Simulation summary

Calculations on Ca6Mg2In (space group P-3m1) with r2SCAN meta-GGA yield a density of 2.19 g/cm³.
With r2SCAN meta-GGA, we obtain for BeSi(AsO4)2 (space group P-4, tetragonal) a density of 3.17 g/cm³, an energy above competing phases of 4 meV/atom and a cohesive energy of 5.05 eV/atom.
With r²SCAN+rVV10, we obtain for Rb2Mg17Te18 (space group Cmm2, orthorhombic) a density of 3.79 g/cm³, an energy above competing phases of 59 meV/atom and a cohesive energy of 3.10 eV/atom.
With r²SCAN+rVV10, we obtain for amorphous IGTO (In:Sn:Ga = 64:29:7) (remark: a learned potential made the glass) a density of 6.688 g/cm³, a Young's modulus of 115.672 GPa, a mean coordination of the cations of 5.654, a mean bond length of 2.117 Å and a formation energy of -1.781 eV/atom.
Calculations on CaO2 (space group C2/c, monoclinic) with r²SCAN+rVV10 yield a density of 3.28 g/cm³, an energy above competing phases of -17 meV/atom and a cohesive energy of 4.86 eV/atom. Measurements on CaO2 (I4/mmm) find a density of 3.23 g/cm³.
With r2SCAN meta-GGA, we obtain for CuCr5S8 (space group F-43m, cubic) a density of 3.91 g/cm³.
Calculations on amorphous Ge-Te-Si-As (31 at.% Te, 17 at.% Si and 16 at.% As, balance Ge) with r²SCAN+rVV10 (remark: a learned potential made the glass) yield a density of 4.95 g/cm³.
With DFT (PBEsol), we obtain for Mn2Co2SiGe (space group P-3m1, trigonal) (superlattice period 2 + 2) a density of 8.040 g/cm³, a mean distance to the nearest neighbour of 2.350 Å, a lattice constant a of 3.969 Å, a lattice constant c of 9.943 Å, a mean distance from Ge to its 11 nearest neighbours of 2.519 Å and a mean distance from Si to its 11 nearest neighbours of 2.480 Å.
Calculations on Bi2SnTe4 (space group R-3m, rhombohedral) with r²SCAN+rVV10 yield a density of 7.30 g/cm³, an energy above competing phases of -4 meV/atom and a cohesive energy of 2.91 eV/atom. Experimentally, it has a density of 7.49 g/cm³ (trigonal, calculated from lattice parameters).
Calculations on amorphous S-As-Se (33 at.% As and 28 at.% Se, balance S) with r²SCAN+rVV10 (remark: a learned potential made the glass) yield a density of 3.52 g/cm³.
Calculations on Ba2Sr2Ag (space group P4/mmm, tetragonal) with r2SCAN meta-GGA yield a density of 3.460 g/cm³, a mean distance to the nearest neighbour of 3.475 Å, a lattice constant a of 6.387 Å, a lattice constant c of 6.562 Å and a mean distance from the Ag site to its 6 nearest neighbours of 3.223 Å.
With HSE06 hybrid DFT, we obtain for Ag3Te2 (space group P-421m) a density of 7.20 g/cm³ and an energy above competing phases of 55 meV/atom.
With r²SCAN+rVV10, we obtain for SrCa2GeI2 (space group C2/m, monoclinic) a density of 3.90 g/cm³, an energy above competing phases of 74 meV/atom and a cohesive energy of 3.49 eV/atom.
With r2SCAN meta-GGA, we obtain for L12 CoNi3 a density of 9.25 g/cm³, an energy above competing phases of 38 meV/atom, a cohesive energy of 4.62 eV/atom and a states at Fermi level of 1.47 per eV per atom.
With r2SCAN meta-GGA, we obtain for MgCuPdZn (space group F-43m) a density of 7.578 g/cm³, a mean distance to the nearest neighbour of 2.644 Å, a lattice constant a of 6.106 Å and a mean distance from the Cu site to its 8 nearest neighbours of 2.644 Å.
With r2SCAN meta-GGA, we obtain for Hg2Sn4Se5Te (space group P3m1, trigonal) a density of 7.241 g/cm³, a mean distance to the nearest neighbour of 2.972 Å, a lattice constant a of 4.263 Å, a lattice constant c of 20.37 Å and a mean distance from the Hg site to its 6 nearest neighbours of 2.972 Å.
Calculations on amorphous silicon potassium oxide (Si0.77K0.23O1.655) with r²SCAN+rVV10 (remark: a learned potential made the glass) yield a density of 2.24 g/cm³.
Calculations on scheelite-type CaSeO4 with r2SCAN meta-GGA yield a density of 4.09 g/cm³, an energy above competing phases of -111 meV/atom and a cohesive energy of 4.48 eV/atom. Measurements on it find a density of 3.93 g/cm³ (tetragonal).
Calculations on Mn3VO4 (space group Cmmm) with r²SCAN+U yield a density of 5.41 g/cm³ and an energy above competing phases of 35 meV/atom.
With r2SCAN meta-GGA, we obtain for Zr6GeTe2 (space group P-62m, hexagonal) a density of 7.42 g/cm³.
Calculations on Ir7NiSn4 (space group C2/m, monoclinic) with r2SCAN meta-GGA yield a density of 16.45 g/cm³, a mean distance to the nearest neighbour of 2.698 Å, a lattice constant a of 12.38 Å, a lattice constant b of 4.060 Å, a lattice constant c of 8.634 Å and a β of the conventional cell of 119.1 °.
Calculations on LaCeN2 (space group R-3m) with r2SCAN meta-GGA yield a density of 7.35 g/cm³, an energy above competing phases of -4 meV/atom, a cohesive energy of 5.99 eV/atom and a states at Fermi level of 0.57 per eV per atom.
Calculations on SrCd6Zn4 (space group P-6m2, hexagonal) with r2SCAN meta-GGA yield a density of 7.392 g/cm³, a mean distance to the nearest neighbour of 2.787 Å, a lattice constant a of 7.704 Å, a lattice constant c of 4.473 Å and a mean distance from the Cd site to its first shell of neighbours of 3.060 Å.
Calculations on amorphous silicon boron oxide (Si0.89B0.11O1.945) with r²SCAN+rVV10 (remark: a learned potential made the glass) yield a density of 2.156 g/cm³, a Young's modulus of 57.407 GPa, a mean coordination of the cations of 3.898, a mean bond length of 1.600 Å and a formation energy of -2.913 eV/atom.